First-principles data

Bi₁₂NiTa₃O₂₈ (P1) by r2SCAN -> unit cell volume (44 atoms) 640.6 Å³, volume per atom 14.56 Å³
MnZnBi (P2₁/m) by r2SCAN -> volume of the unit cell (Z = 2) 123.7 Å³
Al₃SbAs₂ (Cmcm) by r2SCAN -> unit cell volume 476.7 Å³, number of atoms in the cell 24
PdNiGeSi (Pmn2₁) by MACE-MPA-0 (machine-learned potential) -> unit cell volume (8 atoms) 113.6 Å³
Zn₂STe (R3m) by RPBE -> cell volume V (hexagonal axes) 315.7 Å³, number of formula units Z 3
InGaN₂ (R3m) by GFN1-xTB (tight binding) -> volume of the conventional unit cell (hexagonal axes) 358.0 Å³, number of formula units Z 6, volume per atom 14.92 Å³
Y₄BSeS₂ (I4̄m2) by r2SCAN -> conventional cell volume (16 atoms) 345.9 Å³
Tl₄I₃Cl (Cm) by r2SCAN+rVV10 -> volume of the conventional unit cell 583.7 Å³, number of formula units Z 2
SnSi₇ (R3m) by PBEsol -> unit cell volume (hexagonal axes) 518.5 Å³, number of formula units Z 3
HfTa₂Se₆ (C2/m) by rev-vdW-DF2 -> unit cell volume 408.4 Å³, number of formula units Z 2
Sc4RuIr3 (Im-3m) by r2SCAN -> conventional cell volume 264.7 Å³, number of atoms in the cell 16
Sr₂OTe (P4/nmm) by r2SCAN+rVV10 -> cell volume 214.5 Å³, number of formula units Z 2, volume per atom 26.81 Å³
Ac2AgHg (Fm-3m) by r2SCAN -> cell volume V 509.9 Å³, number of atoms in the cell 16
ThCr2Si2-type BaZn₂P₂ by PBEsol -> unit cell volume 204.1 Å³, number of atoms in the cell 10, volume per atom 20.41 Å³
ScCo₂Al (Fm3̄m) by r2SCAN -> cell volume (16 atoms) 210.2 Å³, volume per atom 13.14 Å³
B1 BaS by PET-OMat-S (machine-learned potential) -> cell volume V (8 atoms) 269.3 Å³, volume per atom 33.66 Å³
La₃TeO₃ (R3̄) by SevenNet-l3i5 (machine-learned potential) -> volume of the unit cell (hexagonal axes) 1028 Å³, number of formula units Z 6
Ge₂Sb₂Te₅ (R3̄m) by r2SCAN+D4 -> cell volume V (hexagonal axes) 818.9 Å³, number of atoms in the cell 27
ordered In₀.₇₅Ga₀.₂₅Sb (P4̄3m) by PBE -> cell volume V (8 atoms) 278.7 Å³
AuGe₄ (Ccce) by HSE03 -> cell volume (Z = 4) 381.0 Å³, volume per atom 19.05 Å³
In3Au2AlSb6 (C222) by PBEsol -> unit cell volume 756.6 Å³, number of formula units Z 2, volume per atom 31.52 Å³
Ta₂Ir₅RuSi₄ (I4/mmm) by HISS -> cell volume (24 atoms) 323.6 Å³
BaMg₂Ag₃ (Cmcm) by r2SCAN -> unit-cell volume (Z = 4) 601.7 Å³
Mg₂Zn₄S₅Te (Cm) by MACE-MPA-0 (machine-learned potential) -> volume of the conventional unit cell (24 atoms) 544.0 Å³